Calculated properties

## Li2MoS4 in I-42m, #121
rev-vdW-DF2 results
unit cell volume (14 atoms): 332.1 Å³

## δ-HAlO2 in Pmn2_1, #31
DFT-PBE results
unit cell volume: 58.04 Å³
number of formula units Z: 2
volume per atom: 7.255 Å³

## RbAu4In6 in P-6m2
SevenNet-l3i5 (machine-learned potential) results
unit cell volume (11 atoms): 272.8 Å³
volume per atom: 24.80 Å³

## alpha-tin monosulfide
DFT-PBEsol results
remark: doubtful: it relaxed to a cell whose proportions differ from the given one's by over 8%
unit cell volume: 187.8 Å³
number of formula units Z: 4

## La6MgZn3 in P21/m
DFT-r2SCAN results
unit-cell volume: 580.2 Å³
number of atoms in the cell: 20

## Au5Si in P1
DFT-r2SCAN results
cell volume V (Z = 1): 111.4 Å³

## SnGe in P63mc
DFT-PBE results
volume of the unit cell: 119.8 Å³
number of formula units Z: 2
volume per atom: 29.94 Å³

## Li2LaIn in Fm-3m, #225
DFT-PBE results
unit-cell volume (16 atoms): 362.3 Å³
volume per atom: 22.64 Å³

## MgZnTe2 in P3m1, #156
SevenNet-l3i5 (machine-learned potential) results
cell volume V: 128.6 Å³
number of formula units Z: 1
volume per atom: 32.15 Å³

## ZrWC in P3m1
DFT-PBE results
unit cell volume: 43.51 Å³
number of atoms in the cell: 3
volume per atom: 14.50 Å³

## Sc2ZrCo3 in P4/mmm, #123
HSEsol results
cell volume (Z = 1): 95.47 Å³

## Rb2CePuSe4 in P2/m
r2SCAN+rVV10 results
unit cell volume (Z = 1): 258.6 Å³

## ordered Sn2.5Si1.5C in Cm, #8
DFT-r2SCAN results
cell volume V: 416.4 Å³
number of atoms in the cell: 20

## La2PtZn in P21/m
DFT-r2SCAN results
unit-cell volume: 211.0 Å³
number of formula units Z: 2
volume per atom: 26.37 Å³

## KMnO2 in Pmn2_1, #31
r2SCAN+rVV10 results
cell volume: 104.6 Å³
number of formula units Z: 2
volume per atom: 13.07 Å³

## double perovskite Rb2AgSbBr6
DFT-r2SCAN results
unit-cell volume: 1392 Å³
number of atoms in the cell: 40

## Co2Pt2Cu in Imm2, #44
DFT-PBEsol results
cell volume (Z = 2): 126.6 Å³

## Mg4Zn3O7 in R3m, #160
DFT-PBEsol results
unit-cell volume (hexagonal axes, Z = 3): 399.6 Å³
volume per atom: 9.515 Å³

## NaAgZnSnS4 in I-4, #82
DFT (LDA) results
unit-cell volume (16 atoms): 363.8 Å³
volume per atom: 22.74 Å³

## Ba5C24F8 in P3
DFT-r2SCAN results
volume of the conventional unit cell: 492.5 Å³
number of atoms in the cell: 37

## K8TiAs4 in Fd-3m
r2SCAN+rVV10 results
cell volume: 3513 Å³
number of formula units Z: 8
volume per atom: 33.78 Å³

## HfZr4S3Se7 in P3m1, #156
PET-OMat-S+D3(BJ) (machine-learned potential) results
unit cell volume: 353.7 Å³
number of formula units Z: 1

## TiMoSi2 in Pmm2, #25
MACE-MPA-0 (machine-learned potential) results
remark: doubtful: it relaxed to a cell whose proportions differ from the given one's by over 8%
volume of the unit cell: 57.14 Å³
number of formula units Z: 1

## NaSr2Co8Al6Ge2 in P4/mmm
DFT-r2SCAN results
cell volume V: 314.4 Å³
number of atoms in the cell: 19